DFT results

crystal	method	remark	result
bcc Li (100)/orthorhombic FeAl6 (111) interface, lattice match 4	r²SCAN+rVV10	-	W_sep 1.66 J/m²; shortest nearest-neighbour distance across the interface 2.59 angstrom; contact potential across the interface -1.31 eV
F-43m GaSb(110) on Pnma BaCeO3(001)	r²SCAN+rVV10	-	W_sep 1.25 J/m²; shortest nearest-neighbour distance across the interface 1.88 angstrom; interface dipole 1.67 eV
cubic RbCl (100)/orthorhombic AlTaO4 (010) interface	r²SCAN+rVV10	-	W_sep 0.842 J/m²; shortest nearest-neighbour distance across the interface 2.53 angstrom; interface dipole -2.07 eV
cubic Sc3InN (100)/tetragonal TlAlF4 (001) interface	r²SCAN+rVV10	this method failed a lab check: work of separation	W_sep 0.329 J/m²
orthorhombic Cu3Sn (001)/rhombohedral Sb (0001) interface, lattice match 2	r²SCAN+rVV10	-	W_sep 0.720 J/m²; shortest nearest-neighbour distance across the interface 2.60 angstrom; contact potential across the interface 0.337 eV
orthorhombic Pd2B (110)/monoclinic HgCdO2 (100) interface	r²SCAN+rVV10	this method failed a lab check: work of separation	W_sep 1.84 J/m²
orthorhombic Bi2O2S (021)/trigonal CaMg2Sb2 (0001) interface	r²SCAN+rVV10	-	W_sep 0.96 J/m²; shortest nearest-neighbour distance across the interface 1.92 angstrom
R-3 CaSnO3(01-12) on P21/m V2O5(001)	r²SCAN+rVV10	-	W_sep 0.35 J/m²; shortest nearest-neighbour distance across the interface 2.37 angstrom; interface dipole -1.43 eV